monoclinic Ag3PtRh3O8 (space group C2/m, #12) by HSE06 hybrid DFT => calculated E_g (direct) 2.26 eV, calculated electronic band gap E_g with SOC included 2.15 eV, calculated minimum direct band gap with spin-orbit coupling 2.30 eV